Simulation summary

With r2SCAN, we obtain for Ca2Zn3Al in P63/mmc a ΔHf of -0.33 eV/atom.